{"compound": "AlY2Si2", "space_group": "C2/m", "method": "DFT (r2SCAN)", "volume of the unit cell (10 atoms) [Å³]": 203.7, "volume per atom [Å³]": 20.37}
{"compound": "NiPdGeSi", "space_group": "Pmn21", "method": "PET-OMat-S (machine-learned potential)", "volume of the unit cell [Å³]": 115.4, "number of atoms in the cell": 8}
{"compound": "Ni2Pd2GeSi", "space_group": "P-6m2", "method": "MACE-MPA-0 (machine-learned potential)", "volume of the unit cell (6 atoms) [Å³]": 78.62, "volume per atom [Å³]": 13.10}
{"compound": "Al3Ga3AsSb5", "space_group": "P3m1", "method": "PET-OMAD-S (machine-learned potential)", "volume of the unit cell (12 atoms) [Å³]": 334.4, "volume per atom [Å³]": 27.86}
{"compound": "In3B2P3As2", "space_group": "Imm2", "method": "DFT (r2SCAN)", "volume of the unit cell (20 atoms) [Å³]": 407.9}
{"compound": "Sb2S2Te", "space_group": "R3m", "method": "rVV10", "volume of the unit cell (hexagonal axes) [Å³]": 417.9, "number of formula units Z": 3}
{"compound": "V7Ti", "space_group": "R-3m", "method": "DFT (r2SCAN)", "volume of the unit cell (hexagonal axes) [Å³]": 676.3, "number of atoms in the cell": 48}
{"compound": "Rb2PuI4Cl2", "space_group": "C2/m", "method": "r²SCAN+U", "volume of the unit cell [Å³]": 733.9, "number of formula units Z": 2}